Computed values

We ran GGA-PBEsol on BiPdAc (P63mc, #186) and found that its conventional cell volume (Z = 2) is 165.4 Å³ and its volume per atom is 27.56 Å³. When PbF4 (I41/amd, #141) is calculated with r²SCAN, the cell volume (20 atoms) is 264.4 Å³ and the volume per atom is 13.22 Å³. When GaIn3As3Sb (Pm, #6) is calculated with r²SCAN, the cell volume (8 atoms) is 229.3 Å³. We ran r²SCAN on ordered CdSe0.25S0.75 (I-42m, #121) and found that its unit cell volume (16 atoms) is 419.2 Å³.